Computed values

Cd1 Pb4 S5 (No. 71) was studied in DFT (r2SCAN), where its unit cell volume equals 507.9 Å³ and its number of formula units Z equals 2.
Within DFT (r2SCAN), ordered Rb0.5K0.5PbP (No. 156) is found to have a unit cell volume (6 atoms) of 194.6 Å³ and a volume per atom of 32.44 Å³.